When BaGa4O7 in C2/c is calculated with r²SCAN, harmonic, at constant volume, the C_v (r2SCAN, harmonic, T = 298 K) is 227 J/(mol K).
When Ruddlesden-Popper ZrBa2O4 in I4/mmm is calculated with r²SCAN, harmonic, at constant volume, the C_v (r2SCAN, harmonic, T = 298 K) is 149.8 J/(mol K).
When hexagonal SrIr3Ge2 (strontium iridium germanide) in P6/mmm is calculated with r²SCAN, harmonic, at constant volume, the C_v (r2SCAN, harmonic, T = 298 K) is 142.8 J/(mol K).
When rhombohedral GaHgSbTe in R3m is calculated with r²SCAN+rVV10, harmonic, at constant volume, the C_v (r2SCAN, harmonic, T = 298 K) is 96.4 J/(mol K).
When orthorhombic InSbSe in Pnma is calculated with r²SCAN+rVV10, harmonic, at constant volume, the C_v (r2SCAN, harmonic, T = 298 K) is 72.3 J/(mol K).
When orthorhombic HfTa2C2 (hafnium tantalum carbide) in Immm is calculated with r²SCAN, harmonic, at constant volume, the C_v (r2SCAN, harmonic, T = 298 K) is 95.5 J/(mol K).
We ran r²SCAN, harmonic, at constant volume on tetragonal Mg4AgZn intermetallic in I422 and found that its C_v (r2SCAN, harmonic, T = 298 K) is 141.6 J/(mol K).
When Ba3In2O6 in I4/mmm (element: O) is calculated with r²SCAN, harmonic, at constant volume, the C_v (r2SCAN, harmonic, T = 298 K) is 240 J/(mol K).
We ran r²SCAN, harmonic, at constant volume on monoclinic SnSiO3 in P2/c and found that its C_v (r2SCAN, harmonic, T = 298 K) is 87.0 J/(mol K).
We ran r²SCAN, harmonic, at constant volume on hexagonal Na2O2 (sodium oxide) in P-62m and found that its C_v (r2SCAN, harmonic, T = 298 K) is 83.6 J/(mol K). As measured, Na2O2 (P-62m) has a heat capacity of 89.24 J/(mol K) (298 K).
When CaB2C14 in Fmm2 is calculated with r²SCAN, harmonic, at constant volume, the C_v (r2SCAN, harmonic, T = 298 K) is 165 J/(mol K).
We ran r²SCAN, harmonic, at constant volume on Lu2Ta3N4 in P63/mmc and found that its C_v (r2SCAN, harmonic, T = 298 K) is 177.3 J/(mol K).
When Cu2In2SeS3 in C2 is calculated with r²SCAN, harmonic, at constant volume, the C_v (r2SCAN, harmonic, T = 298 K) is 184.8 J/(mol K).
We ran r²SCAN, harmonic, at constant volume on monoclinic Hf2TiO6 (hafnium titanium oxide) in P21/c and found that its C_v (r2SCAN, harmonic, T = 298 K) is 167.4 J/(mol K).
When orthorhombic MgTi4N5 (magnesium titanium nitride) in Immm (element: N) is calculated with r²SCAN, harmonic, at constant volume, the C_v (r2SCAN, harmonic, T = 298 K) is 181 J/(mol K).
We ran r²SCAN, harmonic, at constant volume on tetragonal TiVN (titanium vanadium nitride) in P4/nmm and found that its C_v (r2SCAN, harmonic, T = 298 K) is 57.6 J/(mol K).
When monoclinic HgCu2GeSeS3 in Cm is calculated with r²SCAN, harmonic, at constant volume, the C_v (r2SCAN, harmonic, T = 298 K) is 184.8 J/(mol K).
We ran r²SCAN, harmonic, at constant volume on monoclinic Sc2PtGe (scandium platinum germanide) in P21/m and found that its C_v (r2SCAN, harmonic, T = 298 K) is 94.4 J/(mol K).
We ran r²SCAN, harmonic, at constant volume on orthorhombic Sr9Mg4Sb9 (strontium magnesium antimonide) in Pbam and found that its C_v (r2SCAN, harmonic, T = 298 K) is 532 J/(mol K).
When trigonal AgInS2 (silver indium sulfide) in P3m1 (element: Ag) is calculated with r²SCAN+rVV10, harmonic, at constant volume, the C_v (r2SCAN, harmonic, T = 298 K) is 93.2 J/(mol K).
We ran r²SCAN, harmonic, at constant volume on BaS8 in C2 (element: Ba) and found that its C_v (r2SCAN, harmonic, T = 298 K) is 199.8 J/(mol K).
When LaNi3Cu2 in P6/mmm is calculated with r²SCAN, harmonic, at constant volume, the C_v (r2SCAN, harmonic, T = 298 K) is 141.6 J/(mol K).
We ran r²SCAN+rVV10, harmonic, at constant volume on hexagonal Zr2TeI2 in P63/mmc and found that its C_v (r2SCAN, harmonic, T = 298 K) is 119.5 J/(mol K).
When trigonal Fr2CsH3 (francium cesium hydride) in P-3m1 (element: H) is calculated with r²SCAN, harmonic, at constant volume, the C_v (r2SCAN, harmonic, T = 298 K) is 124.8 J/(mol K).
When tetragonal Zr2MoIn intermetallic in P4/mmm is calculated with r²SCAN, harmonic, at constant volume, the C_v (r2SCAN, harmonic, T = 298 K) is 95.2 J/(mol K).
We ran r²SCAN+rVV10, harmonic, at constant volume on trigonal NaCa2N (sodium calcium nitride) in P-3m1 and found that its C_v (r2SCAN, harmonic, T = 298 K) is 90.0 J/(mol K).
When triclinic Ti2O(PO4)2·2H2O in P-1 is calculated with r²SCAN+rVV10, harmonic, at constant volume, the C_v (r2SCAN, harmonic, T = 298 K) is 279 J/(mol K).
We ran r²SCAN, harmonic, at constant volume on rhombohedral Cu3S2 (copper sulfide) in R-3m and found that its C_v (r2SCAN, harmonic, T = 298 K) is 116.5 J/(mol K).
We ran r²SCAN+rVV10, harmonic, at constant volume on liberite (BeLi2SiO4) (element: Li) and found that its C_v (r2SCAN, harmonic, T = 298 K) is 120.8 J/(mol K).
When tetragonal Ca7SnMo8O32 (calcium tin molybdenum oxide) in I-4 (element: Sn) is calculated with r²SCAN, harmonic, at constant volume, the C_v (r2SCAN, harmonic, T = 298 K) is 902 J/(mol K).
When monoclinic Ni3Ge4 (nickel germanide) in C2/m is calculated with r²SCAN, harmonic, at constant volume, the C_v (r2SCAN, harmonic, T = 298 K) is 163.8 J/(mol K).
When tetragonal ZrPd2 intermetallic in I4/mmm is calculated with r²SCAN, harmonic, at constant volume, the C_v (r2SCAN, harmonic, T = 298 K) is 72.3 J/(mol K).